DFT results

orthorhombic UNd$_2$Se$_5$ (space group Pnma) was studied in r2SCAN+rVV10, where its largest spin moment within a sphere without 4f moments equals 1.95 μB, its mean spin splitting in the top 1 eV of filled states equals 0.009 eV, its mean spin splitting in the bottom 1 eV of empty states equals 0.006 eV and its best other order less best altermagnet equals 0.3 meV per magnetic atom.